Q: What does PET-OMat-S (machine-learned potential) give for KNaSnPbBr6 (R3)?
A: The formation energy is -1.32 eV per atom.